We ran DFT (r2SCAN) on Y2NiGaGe5 (yttrium nickel gallium germanide) [Amm2, no. 38] and found that its Ga 4p electron count per atom (filled states) is 2.1, its band center ε_4p − EF of occupied Ga states is -3.72 eV, its Ge 4s electron count per atom (filled states) is 1.4, its band center ε_4s − EF of occupied Ge states is -8.47 eV, its Ge 4p electron count per atom (filled states) is 2.7 and its band center ε_4p − EF of occupied Ge states is -3.01 eV.

When TiRuGe (titanium ruthenium germanide) [Ima2, no. 46] is calculated with r2SCAN with spin–orbit coupling (remark: The undoped crystal's own electrons and holes change the coefficient by 10 μV/K or more up to 10²¹ per cm³ at 300 K, up to 10²¹ at 600 K and up to 10²¹ at 900 K, and the second set's often at heavier doping and lower temperature too. Those values, of which some even have their sign reversed, hang on the overlap, and on giving electrons and holes the same relaxation time. HSE06 gives these bands no gap), the thermoelectric power of the undoped crystal at 300 K with density-of-states scattering is 10 uV/K, the thermoelectric power of the undoped crystal at 600 K with density-of-states scattering is -2 uV/K and the thermoelectric power of the undoped crystal at 900 K with density-of-states scattering is -10 uV/K.

When SrTeF6 [C2/m, no. 12] is calculated with DFT (r2SCAN), the Te–F nearest-neighbor distance is 2.06 Å and the Sr–F nearest-neighbor distance is 2.49 Å.

We ran DFT (r2SCAN) on NiRu3Sb8 (nickel ruthenium antimonide) [P2/m, no. 10] and found that its total magnetic moment per atom is 0.1 μB/atom.

When the (110) facet of Gd2Re3B6 (gadolinium rhenium boride) [C2/c, no. 15] (GdB termination above ReB) is calculated with DFT (r2SCAN), the atom-projected moment m of the Gd atoms closest to the surface is 6.98 Bohr magnetons.

We ran r2SCAN+rVV10 on AlPSe4 [I222, no. 23] (remark: without LO-TO splitting) and found that its ω_max(Γ) is 472 cm-1.

When ordered Sn0.75Ge0.25S0.5Se1.5 [P3m1, no. 156] is calculated with r2SCAN+D3(BJ), the lowest zone-center optical phonon frequency (negative if imaginary) is 15.76 cm-1.

When NiO2 (nickel oxide) [R-3m, no. 166] is calculated with hybrid DFT (HSE06), the computed band-gap energy is 2.6 eV.